formula & symmetry & theory & shear modulus [GPa] & Young's modulus [GPa] \\
\hline
Au$_{4}$V & I4/m, #87 & GGA-PBE & 38.9 & 107 \\
GaErO$_{3}$ & P6$_{3}$cm, #185 & r²SCAN & 85 & 222 \\